First-principles data

Ni₂BeSi₂ (P-3m1) by PBE -> volume of the conventional unit cell (5 atoms) 57.50 Å³
ordered CaSe₀.₂₅S₀.₅Te₀.₂₅ (Pmmm) by PBEsol -> unit cell volume (8 atoms) 203.1 Å³
PuGa3 (Pm-3m) by TM -> cell volume 72.85 Å³, number of atoms in the cell 4
La₃Tl (Pm-3m) by SevenNet-l3i5 (machine-learned potential) -> cell volume (4 atoms) 131.7 Å³
Sc₂Ni₂Zn (Immm) by r2SCAN -> volume of the conventional unit cell (Z = 2) 157.0 Å³
BiSb₃O₄F₁₂ (P1) by HSE06+D3 -> volume of the conventional unit cell (20 atoms) 279.8 Å³, volume per atom 13.99 Å³
K₃Bi₂I₆Br₃ (P2₁/c) by r2SCAN+rVV10 -> cell volume 2227 Å³, number of formula units Z 4, volume per atom 39.77 Å³
CuF₂ (Pa-3) by BEEF-vdW -> volume of the unit cell 132.4 Å³, number of atoms in the cell 12